Task: estimate the WC result for RuGe (Pm-3m).
Answer: volume of the conventional unit cell (Z = 1) 27.56 Å³ and volume per atom 13.78 Å³

Q: What does SevenNet-0 (machine-learned potential) give for AlIrCo4 (F-43m)?
A: The volume of the conventional unit cell is 287.4 Å³ and the number of formula units Z is 4.

Task: estimate the HISS result for VTaS4 (P2/c).
Answer: volume of the conventional unit cell 223.6 Å³ and number of atoms in the cell 12

Q: What does MACE-MPA-0 (machine-learned potential) give for Ir2RhAl3 (P-3m1)?
A: The volume of the conventional unit cell (6 atoms) is 81.65 Å³.

Q: What does AM05 give for CoPd3Si8 (Pm-3m)?
A: The volume of the conventional unit cell (Z = 1) is 176.8 Å³.

Q: What does optPBE-vdW give for Tl2SnH5F (I4mm)?
A: The volume of the conventional unit cell (Z = 2) is 308.9 Å³.

Q: What does DFT (r2SCAN) give for PtNiCuAl2 (Cm)?
A: The volume of the conventional unit cell is 143.7 Å³ and the number of formula units Z is 2.

Task: estimate the DFT (r2SCAN) result for Al2WN4 (Fd-3m).
Answer: volume of the conventional unit cell (Z = 8) 563.4 Å³ and volume per atom 10.06 Å³

Task: estimate the DFT (r2SCAN) result for CaTiO3 (Imma).
Answer: volume of the conventional unit cell 225.2 Å³ and number of atoms in the cell 20

Task: estimate the SevenNet-l3i5 (machine-learned potential) result for BaAg2GeSe3S (Cm).
Answer: volume of the conventional unit cell (Z = 2) 432.4 Å³ and volume per atom 27.02 Å³

Q: What does DFT (r2SCAN) give for Sc3TiCu2Si3 (Amm2)?
A: The volume of the conventional unit cell is 294.1 Å³, the number of formula units Z is 2 and the volume per atom is 16.34 Å³.

Q: What does DFT-PBE give for delafossite CuScO2 (R-3m)?
A: The volume of the conventional unit cell (hexagonal axes, Z = 3) is 156.7 Å³ and the volume per atom is 13.06 Å³.

Q: What does DFT-PBEsol give for K2CuIrH6 (P-3m1)?
A: The volume of the conventional unit cell (10 atoms) is 135.5 Å³.

Q: What does DFT-PBEsol give for W2TiRuO8 (P2/m)?
A: The volume of the conventional unit cell is 129.0 Å³, the number of atoms in the cell is 12 and the volume per atom is 10.75 Å³.

Task: estimate the r2SCAN+rVV10 result for CsInBr3 (P-3m1).
Answer: volume of the conventional unit cell (Z = 2) 396.4 Å³

Q: What does DFT-PBE give for LaCrN2 (P4/nmm)?
A: The volume of the conventional unit cell (Z = 2) is 108.2 Å³ and the volume per atom is 13.53 Å³.

Task: estimate the DFT-PBE result for RuRh (C2/m).
Answer: volume of the conventional unit cell 111.2 Å³ and number of atoms in the cell 8

Q: What does DFT (r2SCAN) give for La2Ni9Zn8 (R-3m)?
A: The volume of the conventional unit cell (hexagonal axes, Z = 3) is 798.6 Å³.

Task: estimate the DFT-PBE result for rhombohedral BaTiO3.
Answer: volume of the conventional unit cell (hexagonal axes) 203.1 Å³, number of formula units Z 3 and volume per atom 13.54 Å³

Q: What does r2SCANh give for Cu18In9Ga8SbO36 (P-3m1)?
A: The volume of the conventional unit cell is 896.4 Å³ and the number of formula units Z is 1.

Task: estimate the r2SCAN+rVV10 result for ordered Cs0.5Li0.5AgPo (C2/m).
Answer: volume of the conventional unit cell (24 atoms) 743.3 Å³

Task: estimate the PET-OMat-S (machine-learned potential) result for Y2BiTe (Fd-3m).
Answer: volume of the conventional unit cell (Z = 16) 1959 Å³

Task: estimate the DFT (r2SCAN) result for Ca2Au3Al4Ge2 (Cmmm).
Answer: volume of the conventional unit cell 442.9 Å³, number of atoms in the cell 22 and volume per atom 20.13 Å³

Q: What does r2SCAN+D3(BJ)-ATM give for TaSe2 (Fmm2)?
A: The volume of the conventional unit cell (Z = 4) is 271.4 Å³.